First-principles data

Crystal; Symmetry; Method; Result
Cd4Se3Te; P-43m; DFT (LDA); "unit cell volume 226.0 Å³; number of atoms in the cell 8"
HfCl4; P2/c; DFT (LDA); "unit cell volume 242.8 Å³; number of formula units Z 2; volume per atom 24.28 Å³"
MgGeZn2O4; Pmm2; DFT (r2SCAN); cell volume V (Z = 1) 106.7 Å³
As3Pb2Sn2; R-3m; rev-vdW-DF2; "cell volume V (hexagonal axes) 571.8 Å³; number of atoms in the cell 21; volume per atom 27.23 Å³"
GaN3Y2; P-3m1; DFT (PBE); "volume of the conventional unit cell 78.31 Å³; number of formula units Z 1"
LiCu2P; P-3m1; DFT (LDA); unit cell volume (Z = 2) 97.92 Å³
barium titanium sulfide; Cm; DFT (r2SCAN); "conventional cell volume 696.0 Å³; number of atoms in the cell 30"
Ga2N2SbTi3; P3m1; DFT (r2SCAN); "unit-cell volume 124.9 Å³; number of formula units Z 1"
Au3Ca2Y; Cmcm; r2SCAN+rVV10; "volume of the unit cell 580.1 Å³; number of atoms in the cell 24"
Rb2Te3Zr; P21/c; DFT (r2SCAN); unit-cell volume (Z = 4) 955.0 Å³
Nb2Ti6Si7Ge; Pmmm; PET-MAD-S 1.6 (machine-learned potential); unit cell volume (16 atoms) 239.5 Å³
Cu6P5Sr2; I4/mmm; DFT (r2SCAN); conventional cell volume (26 atoms) 410.8 Å³
Mo2NbTa8; C2/m; DFT (r2SCAN); conventional cell volume (22 atoms) 385.9 Å³
AuHf4Zn; Cmmm; HISS; cell volume V (Z = 2) 242.3 Å³
HfPt3Zn3Zr2; Amm2; DFT (PBEsol); "cell volume V 304.6 Å³; number of atoms in the cell 18"
hafnium carbide; P63/mmc; DFT (PBEsol); "cell volume 57.94 Å³; number of formula units Z 2"
C3GeSi3Sn; P3m1; DFT (PBEsol); "unit cell volume 111.6 Å³; number of atoms in the cell 8"
AlB2-type TaB2; P6/mmm; BEEF-vdW; "volume of the unit cell (Z = 1) 27.66 Å³; volume per atom 9.220 Å³"
GaIr4SnU4; P4/m; DFT (PBEsol); volume of the conventional unit cell (10 atoms) 196.0 Å³
Pt5ScZn4; P4/mmm; DFT (r2SCAN); "volume of the unit cell 147.3 Å³; number of atoms in the cell 10"
ZnZr2; I4/mmm; DFT (r2SCAN); "cell volume 122.4 Å³; number of atoms in the cell 6"
thallium(I) borohydride; Cmcm; DFT (r2SCAN); "volume of the conventional unit cell 297.8 Å³; number of atoms in the cell 24; volume per atom 12.41 Å³"
MoS4Ta; P-6m2; rev-vdW-DF2; volume of the unit cell (6 atoms) 111.7 Å³
AgF6InK; C2; DFT (r2SCAN); "volume of the conventional unit cell 319.0 Å³; number of atoms in the cell 18; volume per atom 17.72 Å³"